DFT results

* C11H14N2O [C2/c]: r²SCAN+rVV10 field gradient Vzz (O) -16.8 ×10²¹ V/m², field gradient's asymmetry (O) 0.28, quadrupole coupling size (O) 10.4 MHz, highest NQR line (O) 3.07 MHz, field gradient Vzz (N) -7.73 ×10²¹ V/m², field gradient's asymmetry (N) 0.03